Calculated properties

DFT (PBEsol) gives Ag₂SnSe₃ [Cmc2₁] a unit cell volume (Z = 4) of 647.3 Å³.